compound; symmetry; functional; result
monoclinic F6Fr2Rb3; C2/m, #12; r2SCAN meta-GGA; "energy above hull 72 meV/atom; states at Fermi level 0.76 per eV per atom; unenhanced Sommerfeld coefficient 19.7 mJ/(mol K²); density 4.55 g/cm³; formation energy with spin-orbit coupling -2.552 eV/atom"
Y4Ag3Al; P4/mmm; r2SCAN meta-GGA; "energy above hull 6 meV/atom; cohesive energy 3.94 eV/atom; states at Fermi level 0.65 per eV per atom; unenhanced Sommerfeld coefficient 12.24 mJ/(mol K²); density 6.16 g/cm³"
tetragonal Cr2MnV; I4/mmm, #139; r2SCAN meta-GGA; "energy above hull 23 meV/atom; cohesive energy 3.81 eV/atom; states at Fermi level 0.21 per eV per atom; unenhanced Sommerfeld coefficient 1.96 mJ/(mol K²); density 6.60 g/cm³"
Ir2FeAl; P4/mmm; r2SCAN meta-GGA; "energy above hull 0.0 meV/atom; cohesive energy 6.26 eV/atom; states at Fermi level 0.36 per eV per atom; unenhanced Sommerfeld coefficient 3.44 mJ/(mol K²); density 14.45 g/cm³; formation energy with spin-orbit coupling -0.613 eV/atom"
tetragonal Ca2IrO4; I4_1/acd, #142; r2SCAN meta-GGA; "energy above hull 75 meV/atom; cohesive energy 5.45 eV/atom; states at Fermi level 0.31 per eV per atom; unenhanced Sommerfeld coefficient 5.18 mJ/(mol K²); density 6.33 g/cm³; formation energy with spin-orbit coupling -2.237 eV/atom"
Sr3CaAg; Cm; r2SCAN meta-GGA; "energy above hull 14 meV/atom; cohesive energy 2.18 eV/atom; states at Fermi level 0.91 per eV per atom; unenhanced Sommerfeld coefficient 10.75 mJ/(mol K²); density 3.12 g/cm³"
InSb3; Amm2; r2SCAN+rVV10; "energy above hull 81 meV/atom; cohesive energy 2.78 eV/atom; states at Fermi level 0.27 per eV per atom; unenhanced Sommerfeld coefficient 2.52 mJ/(mol K²); density 6.76 g/cm³; formation energy with spin-orbit coupling -0.020 eV/atom"
VFe4Pd; F-43m; r2SCAN meta-GGA; "energy above hull 90 meV/atom; cohesive energy 4.62 eV/atom; states at Fermi level 0.53 per eV per atom; unenhanced Sommerfeld coefficient 7.50 mJ/(mol K²); density 8.16 g/cm³"
tetragonal CaGeRhSi2; I4mm, #107; r2SCAN meta-GGA; "energy above hull 73 meV/atom; cohesive energy 4.77 eV/atom; states at Fermi level 0.37 per eV per atom; unenhanced Sommerfeld coefficient 4.40 mJ/(mol K²); density 5.07 g/cm³"
monoclinic AuPtZn6; C2/m, #12; r2SCAN meta-GGA; "energy above hull 83 meV/atom; cohesive energy 2.47 eV/atom; states at Fermi level 0.24 per eV per atom; unenhanced Sommerfeld coefficient 4.56 mJ/(mol K²); density 11.03 g/cm³; formation energy with spin-orbit coupling -0.221 eV/atom"
Ca2RuO4; I4/mmm; r2SCAN meta-GGA; "energy above hull 75 meV/atom; cohesive energy 5.44 eV/atom; states at Fermi level 0.24 per eV per atom; unenhanced Sommerfeld coefficient 3.92 mJ/(mol K²); density 4.62 g/cm³"
orthorhombic Fe2Te2Y5; Cmcm, #63; r2SCAN+rVV10; "energy above hull 22 meV/atom; cohesive energy 4.77 eV/atom; states at Fermi level 0.40 per eV per atom; unenhanced Sommerfeld coefficient 8.55 mJ/(mol K²); density 5.91 g/cm³; formation energy with spin-orbit coupling -0.701 eV/atom"